Calculated properties

| crystal | symmetry | case | method | pair interaction energy (negative = attractive) [eV] |
|---|---|---|---|---|
| monoclinic ClPd6Se7 | Pm | two dopants in close proximity | MACE-MPA-0 (machine-learned potential) | -0.050 |
| triclinic As6P9S3Sc16Zr2 | P-1 | middle dopant pair | PET-OMat-S (machine-learned potential) | -0.006 |